{"formula": "Cu1 S4 Zn3", "sg": "P4̄3m", "xc": "r2SCAN", "longitudinal wave velocity of the polycrystalline aggregate [km/s]": 5.220, "isotropic aggregate V_S [km/s]": 2.501, "θ_D from elastic constants [K]": 314.2}
{"formula": "Al1 Au1 Li1 Sc1", "sg": "F4̄3m", "xc": "PET-OMat-S (machine-learned potential)", "longitudinal wave velocity of the polycrystalline aggregate [km/s]": 4.883, "isotropic aggregate V_S [km/s]": 2.805, "θ_D from elastic constants [K]": 363.1}
{"formula": "RbVN2", "sg": "Fd-3m", "xc": "vdW-DF3-opt2", "longitudinal wave velocity of the polycrystalline aggregate [km/s]": 6.414, "isotropic aggregate V_S [km/s]": 3.106, "θ_D from elastic constants [K]": 399.5}
{"formula": "Fr2 Rb6 Se1 Te3", "sg": "Fmm2", "xc": "PBEsol", "longitudinal wave velocity of the polycrystalline aggregate [km/s]": 2.233, "isotropic aggregate V_S [km/s]": 1.136, "θ_D from elastic constants [K]": 102.7}
{"formula": "Ga1 Ge1 Nb10", "sg": "C2/m", "xc": "PBEsol", "longitudinal wave velocity of the polycrystalline aggregate [km/s]": 5.345, "isotropic aggregate V_S [km/s]": 2.427, "θ_D from elastic constants [K]": 316.7}
{"formula": "Pt6 Sc4 Ti1 V1", "sg": "C2/m", "xc": "PBEsol", "longitudinal wave velocity of the polycrystalline aggregate [km/s]": 4.207, "isotropic aggregate V_S [km/s]": 1.827, "θ_D from elastic constants [K]": 241.6}
{"formula": "Co1 Ga1 Ge1 Ru1", "sg": "F4̄3m", "xc": "MACE-MPA-0 (machine-learned potential)", "longitudinal wave velocity of the polycrystalline aggregate [km/s]": 5.359, "isotropic aggregate V_S [km/s]": 2.458, "θ_D from elastic constants [K]": 350.6}
{"formula": "Au1 Ni7", "sg": "Fm3̄m", "xc": "EAM (force field)", "longitudinal wave velocity of the polycrystalline aggregate [km/s]": 4.907, "isotropic aggregate V_S [km/s]": 2.531, "θ_D from elastic constants [K]": 372.3}